Q: What does DFT-r2SCAN give for RbCuH2F8 [C2/m]?
A: The E_hull is 54 meV atom⁻¹, the cohesive energy is 2.98 eV atom⁻¹ and the ρ_calc is 2.99 g/cm³.